Q: What does r2SCAN give for trigonal C1 N1 V1 W1 (space group P3m1)?
A: The volume of the conventional unit cell is 77.49 Å³ and the number of formula units Z is 2.

Task: estimate the r2SCAN result for tetragonal Co1 Cu1 N2 Sr2 (space group P4_2/mnm).
Answer: volume of the conventional unit cell 205.6 Å³ and number of atoms in the cell 12

Q: What does r2SCAN+D3(BJ) give for monoclinic Mo2 Nb1 S3 Se1 Te2 (space group Cm)?
A: The volume of the conventional unit cell (18 atoms) is 385.3 Å³ and the volume per atom is 21.40 Å³.

Task: estimate the MACE-MPA-0 (machine-learned potential) result for CsKTe (space group R-3m).
Answer: volume of the conventional unit cell (hexagonal axes) 941.7 Å³ and number of atoms in the cell 18

Task: estimate the HSEsol result for rhombohedral Na1 Sc1 Se2 (space group R-3m).
Answer: volume of the conventional unit cell (hexagonal axes) 268.7 Å³, number of formula units Z 3 and volume per atom 22.39 Å³

Q: What does SevenNet-l3i5 (machine-learned potential) give for BiInO2Te (space group I4mm)?
A: The volume of the conventional unit cell (Z = 2) is 195.3 Å³.

Q: What does r2SCAN give for orthorhombic Hf4 Nb1 Ti3 (space group Pmm2)?
A: The volume of the conventional unit cell (8 atoms) is 159.4 Å³.

Task: estimate the MACE-MPA-0 (machine-learned potential) result for cubic cuprous oxide (Cu2O) (space group Pn-3m).
Answer: volume of the conventional unit cell (6 atoms) 79.05 Å³

Q: What does r2SCAN give for rhombohedral ordered Cd0.75Hg0.25S (space group R3m)?
A: The volume of the conventional unit cell (hexagonal axes) is 615.1 Å³ and the number of atoms in the cell is 24.

Task: estimate the r2SCAN result for trigonal Al2 As3 Ga2 P1 (space group P3m1).
Answer: volume of the conventional unit cell 177.7 Å³, number of atoms in the cell 8 and volume per atom 22.21 Å³

Task: estimate the r2SCAN result for tetragonal Ga3 Nb5 (space group I4/mcm).
Answer: volume of the conventional unit cell (Z = 4) 537.9 Å³

Q: What does r2SCAN+rVV10 give for monoclinic C3H5N5O2 (space group C2/c)?
A: The volume of the conventional unit cell is 1100 Å³ and the number of formula units Z is 8.

Q: What does r2SCAN+rVV10 give for monoclinic Cl1 Cu1 Se1 Te1 (space group P2_1/c)?
A: The volume of the conventional unit cell (16 atoms) is 400.2 Å³.

Task: estimate the r2SCAN result for monoclinic C4 K1 N7 Y2 (space group P2_1/m).
Answer: volume of the conventional unit cell 413.8 Å³ and number of formula units Z 2

Task: estimate the LDA result for monoclinic Nb1 O5 Ta1 (space group Pm).
Answer: volume of the conventional unit cell (Z = 1) 94.78 Å³ and volume per atom 13.54 Å³

Q: What does PET-OMAD-S (machine-learned potential) give for triclinic Al2 Ga1 In5 O12 (space group P1)?
A: The volume of the conventional unit cell is 230.2 Å³ and the number of atoms in the cell is 20.